DFT results

When orthorhombic MgV$_4$O$_{10}$ (space group Pmm2) is calculated with r2SCAN+U, the average QTAIM charge of Mg is 1.79 e, the average QTAIM charge of V is 2.23 e and the average QTAIM charge of O is -1.07 e.
We ran DFT-r2SCAN on orthorhombic FeNi (space group Pnma) and found that its average QTAIM charge of Fe is 0.34 e and its average QTAIM charge of Ni is -0.34 e.
We ran DFT-r2SCAN on cubic AuAlCr$_4$S$_8$ (space group F$\bar{4}$3m) and found that its average QTAIM charge of Au is 0.24 e, its average QTAIM charge of Al is 2.33 e, its average QTAIM charge of Cr is 1.40 e and its average QTAIM charge of S is -1.02 e.
We ran DFT-r2SCAN on monoclinic Y$_4$Nb$_2$Zn$_3$C$_3$ (space group C2/c) and found that its average QTAIM charge of Y is 1.66 e, its average QTAIM charge of Nb is 1.28 e, its average QTAIM charge of Zn is -1.04 e and its average QTAIM charge of C is -2.03 e.
When orthorhombic HoRhSi (space group Pnma) is calculated with DFT-r2SCAN, the average QTAIM charge of Ho is 1.57 e, the average QTAIM charge of Rh is -1.25 e and the average QTAIM charge of Si is -0.33 e.
When monoclinic Pd$_2$PtTe$_4$ (space group C2/m) is calculated with DFT-r2SCAN, the average QTAIM charge of Pd is -0.11 e, the average QTAIM charge of Pt is -0.41 e and the average QTAIM charge of Te is 0.16 e.
When monoclinic ordered K$_{0.25}$Li$_{0.75}$CuF$_3$ (space group C2/m) is calculated with r2SCAN+U, the average QTAIM charge of K is 0.88 e, the average QTAIM charge of Li is 0.93 e, the average QTAIM charge of Cu is 1.44 e and the average QTAIM charge of F is -0.78 e.
When orthorhombic Sr$_2$GaSnTe$_5$ (space group Cmc2$_1$) is calculated with r2SCAN+rVV10, the average QTAIM charge of Sr is 1.48 e, the average QTAIM charge of Ga is 0.67 e, the average QTAIM charge of Sn is 0.78 e and the average QTAIM charge of Te is -0.88 e.
When orthorhombic Ta$_5$WAs$_2$ (space group Immm) is calculated with DFT-r2SCAN, the average QTAIM charge of Ta is 0.71 e, the average QTAIM charge of W is -0.82 e and the average QTAIM charge of As is -1.35 e.
We ran DFT-r2SCAN on hexagonal Ba$_5$(O$_2$)(PO$_4$)$_3$ (space group P6$_3$/m) and found that its average QTAIM charge of Ba is 1.67 e, its average QTAIM charge of P is 3.85 e and its average QTAIM charge of O is -1.42 e.
We ran DFT-r2SCAN on rhombohedral Ca$_3$Gd$_4$O$_9$ (space group R3) and found that its average QTAIM charge of Ca is 1.57 e, its average QTAIM charge of Gd is 2.07 e and its average QTAIM charge of O is -1.44 e.
We ran r2SCAN+U on UTl₂RbCl₆ (space group R3) and found that its average QTAIM charge of Rb is 0.88 e, its average QTAIM charge of Tl is 0.77 e, its average QTAIM charge of U is 2.14 e and its average QTAIM charge of Cl is -0.76 e.
When tetragonal TaVIr$_2$ (space group P4/mmm) is calculated with DFT-r2SCAN, the average QTAIM charge of Ta is 1.25 e, the average QTAIM charge of V is 1.26 e and the average QTAIM charge of Ir is -1.25 e.
When triclinic Cd(C$_4$H$_3$N$_2$Cl)$_2$(SCN)$_2$ (space group P$\bar{1}$) is calculated with r2SCAN+rVV10, the average QTAIM charge of Cd is 1.26 e, the average QTAIM charge of C is 0.60 e, the average QTAIM charge of N is -1.33 e, the average QTAIM charge of H is 0.13 e, the average QTAIM charge of S is 0.18 e and the average QTAIM charge of Cl is -0.21 e.
When monoclinic C$_{16}$H$_{12}$ (space group P2$_1$/c) is calculated with r2SCAN+rVV10, the average QTAIM charge of C is -0.04 e and the average QTAIM charge of H is 0.05 e.
We ran DFT-r2SCAN on tetragonal Sc$_2$ZrSnC (space group P4/mmm) and found that its average QTAIM charge of Sc is 1.50 e, its average QTAIM charge of Zr is 1.38 e, its average QTAIM charge of Sn is -2.03 e and its average QTAIM charge of C is -2.35 e.
We ran DFT-r2SCAN on SrIrGe (space group P63/mmc) and found that its average QTAIM charge of Sr is 1.41 e, its average QTAIM charge of Ir is -1.36 e and its average QTAIM charge of Ge is -0.05 e.
When tetragonal ZnAs$_2$O$_4$ (zinc metaarsenite) (space group P4$_2$/mbc) is calculated with DFT-r2SCAN, the average QTAIM charge of Zn is 1.41 e, the average QTAIM charge of As is 1.79 e and the average QTAIM charge of O is -1.25 e.
We ran DFT-r2SCAN on CsThMo2O8Cl (space group P21/c) and found that its average QTAIM charge of Cs is 0.90 e, its average QTAIM charge of Th is 2.92 e, its average QTAIM charge of Mo is 2.74 e, its average QTAIM charge of O is -1.07 e and its average QTAIM charge of Cl is -0.77 e.
When tetragonal Ba$_2$Cu$_3$AlGe$_4$ (space group P$\bar{4}$m2) is calculated with DFT-r2SCAN, the average QTAIM charge of Ba is 1.22 e, the average QTAIM charge of Cu is -0.20 e, the average QTAIM charge of Al is 1.50 e and the average QTAIM charge of Ge is -0.84 e.
We ran DFT-r2SCAN on monoclinic Ca$_3$In$_2$Ga$_2$ (space group C2/m) and found that its average QTAIM charge of Ca is 1.37 e, its average QTAIM charge of In is -1.17 e and its average QTAIM charge of Ga is -0.88 e.
When YPt8 (space group I4/mmm) is calculated with DFT-r2SCAN, the average QTAIM charge of Y is 1.78 e and the average QTAIM charge of Pt is -0.22 e.
We ran r2SCAN+rVV10 on Ba2Ge2Bi (space group Cmmm) and found that its average QTAIM charge of Ba is 1.22 e, its average QTAIM charge of Ge is -0.75 e and its average QTAIM charge of Bi is -0.93 e.
We ran DFT-r2SCAN on monoclinic Sc$_6$P$_2$S$_3$ (space group C2/m) and found that its average QTAIM charge of Sc is 1.49 e, its average QTAIM charge of P is -2.05 e and its average QTAIM charge of S is -1.61 e.
We ran r2SCAN+rVV10 on monoclinic C$_{12}$H$_{15}$FN$_2$O$_4$ (space group C2) and found that its average QTAIM charge of C is 0.47 e, its average QTAIM charge of H is 0.17 e, its average QTAIM charge of O is -1.21 e, its average QTAIM charge of N is -1.32 e and its average QTAIM charge of F is -0.68 e.
When orthorhombic IrCu$_5$Al$_6$ (space group Immm) is calculated with DFT-r2SCAN, the average QTAIM charge of Ir is -3.72 e, the average QTAIM charge of Cu is -1.33 e and the average QTAIM charge of Al is 1.73 e.
We ran DFT-r2SCAN on tetragonal YCo$_4$B$_4$ (space group P4$_2$/nmc) and found that its average QTAIM charge of Y is 1.78 e, its average QTAIM charge of Co is 0.00 e and its average QTAIM charge of B is -0.44 e.
When orthorhombic La$_2$Cu$_3$Si$_5$ (space group Ibam) is calculated with DFT-r2SCAN, the average QTAIM charge of La is 1.50 e, the average QTAIM charge of Cu is -0.39 e and the average QTAIM charge of Si is -0.36 e.
When triclinic C$_{18}$H$_{36}$I$_{20}$N$_4$ (space group P$\bar{1}$) is calculated with r2SCAN+rVV10, the average QTAIM charge of C is 0.21 e, the average QTAIM charge of H is 0.06 e, the average QTAIM charge of N is -1.03 e and the average QTAIM charge of I is -0.09 e.
When tetragonal Y$_2$CuAu$_4$Ga$_3$ (space group P$\bar{4}$m2) is calculated with DFT-r2SCAN, the average QTAIM charge of Y is 1.83 e, the average QTAIM charge of Cu is 0.02 e, the average QTAIM charge of Au is -1.16 e and the average QTAIM charge of Ga is 0.32 e.
We ran DFT-r2SCAN on HfZr2Ni2Pd2As4 (space group Pm) and found that its average QTAIM charge of Hf is 1.63 e, its average QTAIM charge of Zr is 1.67 e, its average QTAIM charge of Ni is -0.14 e, its average QTAIM charge of Pd is -0.50 e and its average QTAIM charge of As is -0.92 e.
We ran DFT-r2SCAN on cubic Ba$_4$Bi$_3$MnO$_{12}$ (space group Im$\bar{3}$m) and found that its average QTAIM charge of Ba is 1.60 e, its average QTAIM charge of Bi is 2.30 e, its average QTAIM charge of Mn is 1.91 e and its average QTAIM charge of O is -1.27 e.